First-principles data

Compound  Space group  Functional  Result
InCu₂Y  No. 51  r2SCAN  Vzz at the Y nucleus 2.66 ×10²¹ V/m²; asymmetry parameter of the electric field gradient at Y 0.56; Vzz at the In nucleus -6.68 ×10²¹ V/m²; asymmetry parameter of the electric field gradient at In 0.24; In quadrupolar coupling constant CQ (absolute value) 125 MHz; maximum indium nuclear quadrupole resonance (NQR) frequency 20.7 MHz
VTa₂B₄  No. 71  r2SCAN  Vzz at the Ta nucleus -6.84 ×10²¹ V/m²; asymmetry parameter of the electric field gradient at Ta 0.50; Ta quadrupolar coupling constant CQ (absolute value) 524 MHz; maximum tantalum nuclear quadrupole resonance (NQR) frequency 109 MHz; Vzz at the V nucleus -3.01 ×10²¹ V/m²; asymmetry parameter of the electric field gradient at V 0.62
Ba2IrPdN  P4/mmm  r²SCAN+rVV10  Vzz at the Ba nucleus -18.1 ×10²¹ V/m²; asymmetry parameter of the electric field gradient at Ba 0.48; Ba quadrupolar coupling constant CQ (absolute value) 103 MHz; maximum barium nuclear quadrupole resonance (NQR) frequency 53.5 MHz; Vzz at the N nucleus -4.68 ×10²¹ V/m²; asymmetry parameter of the electric field gradient at N 0.00
Ce₂N₂S  No. 164  r2SCAN  Vzz at the S nucleus 1.46 ×10²¹ V/m²; asymmetry parameter of the electric field gradient at S 0.00; S quadrupolar coupling constant CQ (absolute value) 2.45 MHz; maximum sulfur nuclear quadrupole resonance (NQR) frequency 1.22 MHz
Ga₂Na₂TeSe₃  No. 5  r²SCAN+rVV10  Vzz at the Na nucleus 0.98 ×10²¹ V/m²; asymmetry parameter of the electric field gradient at Na 0.35; Na quadrupolar coupling constant CQ (absolute value) 2.47 MHz; maximum sodium nuclear quadrupole resonance (NQR) frequency 1.26 MHz; Vzz at the Ga nucleus 3.44 ×10²¹ V/m²; asymmetry parameter of the electric field gradient at Ga 0.15
Rh2Zn3Sn2  P63/mmc  r2SCAN  Vzz at the Sn nucleus -2.16 ×10²¹ V/m²; asymmetry parameter of the electric field gradient at Sn 0.00
AuRb₃BrCl  No. 11  r²SCAN+rVV10  Vzz at the Br nucleus 2.85 ×10²¹ V/m²; asymmetry parameter of the electric field gradient at Br 0.83; Br quadrupolar coupling constant CQ (absolute value) 21.3 MHz; maximum bromine nuclear quadrupole resonance (NQR) frequency 11.8 MHz; Vzz at the Cl nucleus 0.79 ×10²¹ V/m²; asymmetry parameter of the electric field gradient at Cl 0.85
Cu₂SiSeS₂  No. 44  r2SCAN  Vzz at the Se nucleus -27.7 ×10²¹ V/m²; asymmetry parameter of the electric field gradient at Se 0.63; Vzz at the S nucleus 10.1 ×10²¹ V/m²; asymmetry parameter of the electric field gradient at S 0.10; S quadrupolar coupling constant CQ (absolute value) 17.0 MHz; maximum sulfur nuclear quadrupole resonance (NQR) frequency 8.49 MHz
MnSbO₄  No. 60  r²SCAN+U  Vzz at the Mn nucleus 3.85 ×10²¹ V/m²; asymmetry parameter of the electric field gradient at Mn 0.56; Mn quadrupolar coupling constant CQ (absolute value) 30.7 MHz; maximum manganese nuclear quadrupole resonance (NQR) frequency 8.74 MHz; Vzz at the Sb nucleus -9.49 ×10²¹ V/m²; asymmetry parameter of the electric field gradient at Sb 0.10
W₄Sc₂Si₅  No. 72  r2SCAN  Vzz at the Sc nucleus -1.25 ×10²¹ V/m²; asymmetry parameter of the electric field gradient at Sc 0.77; Sc quadrupolar coupling constant CQ (absolute value) 6.67 MHz; maximum scandium nuclear quadrupole resonance (NQR) frequency 1.34 MHz
PtLaP  No. 187  r2SCAN  Vzz at the La nucleus -4.06 ×10²¹ V/m²; asymmetry parameter of the electric field gradient at La 0.00; La quadrupolar coupling constant CQ (absolute value) 20.2 MHz; maximum lanthanum nuclear quadrupole resonance (NQR) frequency 4.33 MHz; Vzz at the P nucleus -5.58 ×10²¹ V/m²; asymmetry parameter of the electric field gradient at P 0.00
Ga₂Cu₃Ca  No. 191  r2SCAN  Vzz at the Ca nucleus 0.41 ×10²¹ V/m²; asymmetry parameter of the electric field gradient at Ca 0.00; Ca quadrupolar coupling constant CQ (absolute value) 0.403 MHz; maximum calcium nuclear quadrupole resonance (NQR) frequency 0.086 MHz; Vzz at the Cu nucleus 0.94 ×10²¹ V/m²; asymmetry parameter of the electric field gradient at Cu 0.94
Pd₂Ba₅  No. 15  r2SCAN  Vzz at the Pd nucleus -5.65 ×10²¹ V/m²; asymmetry parameter of the electric field gradient at Pd 0.72; Pd quadrupolar coupling constant CQ (absolute value) 90.2 MHz; maximum palladium nuclear quadrupole resonance (NQR) frequency 25.0 MHz
SrTe₃  No. 62  r²SCAN+rVV10  Vzz at the Sr nucleus 2.07 ×10²¹ V/m²; asymmetry parameter of the electric field gradient at Sr 0.62; Sr quadrupolar coupling constant CQ (absolute value) 15.2 MHz; maximum strontium nuclear quadrupole resonance (NQR) frequency 2.46 MHz
Pd₂ScSi₃  No. 12  r2SCAN  Vzz at the Sc nucleus 0.71 ×10²¹ V/m²; asymmetry parameter of the electric field gradient at Sc 0.33; Sc quadrupolar coupling constant CQ (absolute value) 3.80 MHz; maximum scandium nuclear quadrupole resonance (NQR) frequency 0.805 MHz
ScNi₂Na₃O₆  No. 12  r²SCAN+U  Vzz at the Ni nucleus -4.51 ×10²¹ V/m²; asymmetry parameter of the electric field gradient at Ni 0.09; Ni quadrupolar coupling constant CQ (absolute value) 17.7 MHz; maximum nickel nuclear quadrupole resonance (NQR) frequency 8.84 MHz; Vzz at the Sc nucleus 5.29 ×10²¹ V/m²; asymmetry parameter of the electric field gradient at Sc 0.84
CdYKTe₃  No. 63  r²SCAN+rVV10  Vzz at the K nucleus 0.26 ×10²¹ V/m²; asymmetry parameter of the electric field gradient at K 0.79; K quadrupolar coupling constant CQ (absolute value) 0.378 MHz; maximum potassium nuclear quadrupole resonance (NQR) frequency 0.208 MHz; Vzz at the Y nucleus 4.40 ×10²¹ V/m²; asymmetry parameter of the electric field gradient at Y 0.11
V₂KRb₂CsO₇  No. 12  r2SCAN  Vzz at the V nucleus 3.93 ×10²¹ V/m²; asymmetry parameter of the electric field gradient at V 0.29; V quadrupolar coupling constant CQ (absolute value) 4.94 MHz; maximum vanadium nuclear quadrupole resonance (NQR) frequency 1.05 MHz
Ba₂P₂TeO₉  No. 2  r2SCAN  Vzz at the Te nucleus -53.1 ×10²¹ V/m²; asymmetry parameter of the electric field gradient at Te 0.10
ScPd6Tl  P4/mmm  r2SCAN  Vzz at the Sc nucleus -1.36 ×10²¹ V/m²; asymmetry parameter of the electric field gradient at Sc 0.00; Sc quadrupolar coupling constant CQ (absolute value) 7.21 MHz; maximum scandium nuclear quadrupole resonance (NQR) frequency 1.55 MHz; Vzz at the Tl nucleus 7.57 ×10²¹ V/m²; asymmetry parameter of the electric field gradient at Tl 0.00
C₁₃H₁₀Br₂FNO  No. 2  r²SCAN+rVV10  Vzz at the O nucleus -17.5 ×10²¹ V/m²; asymmetry parameter of the electric field gradient at O 0.28; O quadrupolar coupling constant CQ (absolute value) 10.9 MHz; maximum oxygen nuclear quadrupole resonance (NQR) frequency 3.21 MHz; Vzz at the N nucleus 2.10 ×10²¹ V/m²; asymmetry parameter of the electric field gradient at N 0.24
C₃₀H₃₀N₂O₁₆Tm₂  No. 2  r²SCAN+rVV10  Vzz at the N nucleus -7.21 ×10²¹ V/m²; asymmetry parameter of the electric field gradient at N 0.11; N quadrupolar coupling constant CQ (absolute value) 3.56 MHz; maximum nitrogen nuclear quadrupole resonance (NQR) frequency 2.77 MHz
Ga₄CdAs₄S  No. 160  r2SCAN  Vzz at the Cd nucleus -8.76 ×10²¹ V/m²; asymmetry parameter of the electric field gradient at Cd 0.00; Vzz at the S nucleus 5.86 ×10²¹ V/m²; asymmetry parameter of the electric field gradient at S 0.00; S quadrupolar coupling constant CQ (absolute value) 9.84 MHz; maximum sulfur nuclear quadrupole resonance (NQR) frequency 4.92 MHz
AlCu₃Sr₄  No. 25  r2SCAN  Vzz at the Al nucleus -1.48 ×10²¹ V/m²; asymmetry parameter of the electric field gradient at Al 0.61; Al quadrupolar coupling constant CQ (absolute value) 5.25 MHz; maximum aluminum nuclear quadrupole resonance (NQR) frequency 1.48 MHz
HgLa₂O₂S₂  No. 137  r2SCAN  Vzz at the La nucleus 8.88 ×10²¹ V/m²; La quadrupolar coupling constant CQ (absolute value) 44.3 MHz; maximum lanthanum nuclear quadrupole resonance (NQR) frequency 9.48 MHz; Vzz at the O nucleus 0.72 ×10²¹ V/m²; asymmetry parameter of the electric field gradient at O 0.32
CdSr₂O₂I₂  No. 14  r²SCAN+rVV10  Vzz at the Sr nucleus -13.0 ×10²¹ V/m²; asymmetry parameter of the electric field gradient at Sr 0.70; Sr quadrupolar coupling constant CQ (absolute value) 96.0 MHz; maximum strontium nuclear quadrupole resonance (NQR) frequency 15.4 MHz; Vzz at the Cd nucleus -30.4 ×10²¹ V/m²; asymmetry parameter of the electric field gradient at Cd 0.08
LiAsF₆  No. 148  r2SCAN  Vzz at the Li nucleus -0.015 ×10²¹ V/m²; asymmetry parameter of the electric field gradient at Li 0.00; Li quadrupolar coupling constant CQ (absolute value) 0.015 MHz; maximum lithium nuclear quadrupole resonance (NQR) frequency 0.007 MHz; Vzz at the As nucleus -0.25 ×10²¹ V/m²; asymmetry parameter of the electric field gradient at As 0.00
C₁₄H₈Cl₂O₂  No. 13  r²SCAN+rVV10  Vzz at the O nucleus -17.6 ×10²¹ V/m²; asymmetry parameter of the electric field gradient at O 0.28; O quadrupolar coupling constant CQ (absolute value) 10.9 MHz; maximum oxygen nuclear quadrupole resonance (NQR) frequency 3.22 MHz; Vzz at the Cl nucleus 34.2 ×10²¹ V/m²; asymmetry parameter of the electric field gradient at Cl 0.15
In₂Au₂Ni₃  No. 166  r2SCAN  Vzz at the In nucleus 12.1 ×10²¹ V/m²; asymmetry parameter of the electric field gradient at In 0.00; In quadrupolar coupling constant CQ (absolute value) 226 MHz; maximum indium nuclear quadrupole resonance (NQR) frequency 37.6 MHz
ordered ZrAs₀.₅P₀.₅  No. 194  r2SCAN  Vzz at the Zr nucleus -2.90 ×10²¹ V/m²; asymmetry parameter of the electric field gradient at Zr 0.00; Zr quadrupolar coupling constant CQ (absolute value) 12.3 MHz; maximum zirconium nuclear quadrupole resonance (NQR) frequency 3.70 MHz; Vzz at the As nucleus -0.86 ×10²¹ V/m²; asymmetry parameter of the electric field gradient at As 0.00
AlRb₂BS₄  No. 70  r²SCAN+rVV10  Vzz at the S nucleus 9.98 ×10²¹ V/m²; asymmetry parameter of the electric field gradient at S 0.67; S quadrupolar coupling constant CQ (absolute value) 16.7 MHz; maximum sulfur nuclear quadrupole resonance (NQR) frequency 8.98 MHz
AuNiAgO₄  No. 74  r²SCAN+U  Vzz at the Ag nucleus -4.35 ×10²¹ V/m²; Vzz at the Ni nucleus 6.58 ×10²¹ V/m²; asymmetry parameter of the electric field gradient at Ni 0.12; Ni quadrupolar coupling constant CQ (absolute value) 25.8 MHz; maximum nickel nuclear quadrupole resonance (NQR) frequency 12.9 MHz